First-principles data

r2SCAN meta-GGA predicts that BaI₂O₆ (No. 146) has a calculated density of 4.54 g cm⁻³, an energy relative to competing phases of 97 meV/atom and a cohesive energy per atom of 3.44 eV/atom. Experiment gives BaI2O6 (C2/c) a density of 5.23 g/cm³ (293 K).
r2SCAN+rVV10 gives Heusler GaTaNi₂ a calculated density of 11.88 g cm⁻³, a cohesive energy per atom of 5.68 eV/atom and an electronic DOS g(EF) of 0.47 per eV per atom.
r2SCAN meta-GGA gives Ba3TlN (Pnma) a calculated density of 6.00 g cm⁻³, an energy relative to competing phases of 35 meV/atom, a cohesive energy per atom of 3.13 eV/atom and an electronic DOS g(EF) of 0.37 per eV per atom.
r2SCAN+rVV10 predicts that CuLi₂P (No. 194) has a calculated density of 3.40 g cm⁻³, an energy relative to competing phases of -47 meV/atom, a cohesive energy per atom of 3.35 eV/atom and an electronic DOS g(EF) of 0.09 per eV per atom.
r2SCAN meta-GGA gives In₅Li₂ (No. 123) a calculated density of 6.06 g cm⁻³, a cohesive energy per atom of 2.35 eV/atom and an electronic DOS g(EF) of 0.328 per eV per atom.
r2SCAN meta-GGA gives Co₁₇Lu₂ (No. 166) a calculated density of 9.60 g cm⁻³, an energy relative to competing phases of -6 meV/atom, a cohesive energy per atom of 4.77 eV/atom and an electronic DOS g(EF) of 0.84 per eV per atom. Experiment gives Co17Lu2 (Th2Ni17 type, P63/mmc) a density of 9.29 g/cm³ (X-ray density).
r2SCAN+U predicts that Co₂NaO₄ (No. 25) has a calculated density of 4.52 g cm⁻³ and an energy relative to competing phases of 26 meV/atom.
r2SCAN+rVV10 gives IrTeI (No. 62) a calculated density of 8.57 g cm⁻³ and a cohesive energy per atom of 4.06 eV/atom.
r2SCAN meta-GGA predicts that CoNi₂F₆ (No. 136) has a calculated density of 4.77 g cm⁻³, an energy relative to competing phases of 0 meV/atom and a cohesive energy per atom of 4.40 eV/atom.
r2SCAN+D4 gives HgIBr (No. 31) a calculated density of 6.01 g cm⁻³ and an energy relative to competing phases of 35 meV/atom.
r2SCAN meta-GGA gives Ta₄MgH₆ (No. 2) a calculated density of 11.92 g cm⁻³, a cohesive energy per atom of 4.52 eV/atom and an electronic DOS g(EF) of 0.127 per eV per atom.
r2SCAN meta-GGA predicts that PbGeO3 (R-3) has a calculated density of 6.01 g cm⁻³ and a cohesive energy per atom of 4.67 eV/atom. Measurements on PbGeO3 (phase not stated) find a density of 6.54 g/cm³ (single crystal).
r2SCAN meta-GGA gives CoFeP (No. 216) a calculated density of 6.96 g cm⁻³, a cohesive energy per atom of 4.52 eV/atom and an electronic DOS g(EF) of 0.737 per eV per atom.
r2SCAN meta-GGA gives CuTlO₂ (No. 166) a calculated density of 8.15 g cm⁻³, an energy relative to competing phases of 106 meV/atom, a cohesive energy per atom of 3.57 eV/atom and an electronic DOS g(EF) of 0.26 per eV per atom.
r2SCAN+U+rVV10 predicts that KCrO2 (R-3m) has a calculated density of 4.31 g cm⁻³ and an energy relative to competing phases of -87 meV/atom.
r2SCAN meta-GGA gives Be2VN3 (Cmc21) a calculated density of 3.55 g cm⁻³ and a cohesive energy per atom of 5.53 eV/atom.
r2SCAN meta-GGA predicts that defect chalcopyrite Al₂CdSe₄ (No. 82) has a calculated density of 4.39 g cm⁻³, an energy relative to competing phases of -38 meV/atom and a cohesive energy per atom of 3.60 eV/atom. Experiment gives it a density of 4.54 g/cm³ (defect chalcopyrite).
r2SCAN+U gives MoLi₂F₅ (No. 12) a calculated density of 3.45 g cm⁻³ and an energy relative to competing phases of 41 meV/atom.
r2SCAN meta-GGA predicts that IrCaKH₆ (No. 216) has a calculated density of 4.33 g cm⁻³ and a cohesive energy per atom of 3.28 eV/atom.
DFT (PBEsol) predicts that TiCa₂O₄ (No. 61) has a calculated density of 3.72 g cm⁻³.
r2SCAN meta-GGA predicts that Fe₄YSi₂ (No. 58) has a calculated density of 6.14 g cm⁻³, an energy relative to competing phases of 31 meV/atom, a cohesive energy per atom of 4.98 eV/atom and an electronic DOS g(EF) of 0.42 per eV per atom.
r2SCAN meta-GGA predicts that IrSn₂KS₆ (No. 193) has a calculated density of 3.99 g cm⁻³ and a cohesive energy per atom of 4.02 eV/atom.
rev-vdW-DF2 predicts that Ga₂AsSeBr (No. 31) has a calculated density of 4.71 g cm⁻³ and an energy relative to competing phases of -1 meV/atom.
r2SCAN+rVV10 predicts that ThMnSbN (P4/nmm) has a calculated density of 8.37 g cm⁻³, an energy relative to competing phases of -101 meV/atom and a cohesive energy per atom of 5.65 eV/atom.
r2SCAN meta-GGA predicts that FeSbSe (Pmn21) has a calculated density of 7.53 g cm⁻³, an energy relative to competing phases of 128 meV/atom, a cohesive energy per atom of 3.39 eV/atom and an electronic DOS g(EF) of 0.05 per eV per atom. When FeSbSe (arsenopyrite type, P21/c) is measured, the density is 7.65 g/cm³ (298 K, X-ray density).
r2SCAN+rVV10 predicts that U₃O₁₁H₄ (No. 1) has a calculated density of 6.56 g cm⁻³, an energy relative to competing phases of 62 meV/atom and a cohesive energy per atom of 5.72 eV/atom.
r2SCAN meta-GGA gives TaCo7P2 (I4/mmm) a calculated density of 9.55 g cm⁻³, a cohesive energy per atom of 5.05 eV/atom and an electronic DOS g(EF) of 0.539 per eV per atom.
r2SCAN+rVV10 predicts that SnBaTe₂ (No. 166) has a calculated density of 5.65 g cm⁻³, an energy relative to competing phases of 73 meV/atom and a cohesive energy per atom of 3.80 eV/atom.
r2SCAN+U gives TaTiFeO₆ (No. 102) a calculated density of 6.44 g cm⁻³ and an energy relative to competing phases of 14 meV/atom.
r2SCAN+rVV10 gives AlPSe4 (I222) a calculated density of 3.70 g cm⁻³, an energy relative to competing phases of 18 meV/atom and a cohesive energy per atom of 3.47 eV/atom.
r2SCAN meta-GGA predicts that AuTcCl6 (P-1) has a calculated density of 4.37 g cm⁻³, an energy relative to competing phases of 52 meV/atom and a cohesive energy per atom of 2.90 eV/atom.
r2SCAN meta-GGA gives InTaS2 (P63/mmc) a calculated density of 7.13 g cm⁻³, an energy relative to competing phases of -31 meV/atom, a cohesive energy per atom of 5.07 eV/atom and an electronic DOS g(EF) of 0.35 per eV per atom.